Calculated properties

With r²SCAN, we obtain for tetragonal AgZn2AlS4 [I-42m] (remark: without LO-TO splitting) a highest phonon wavenumber at q = 0 (without LO–TO splitting) of 447 cm⁻¹.
With r²SCAN, we obtain for CsPbTlCl6 [P312] (remark: without LO-TO splitting) a highest phonon wavenumber at q = 0 (without LO–TO splitting) of 240 cm⁻¹.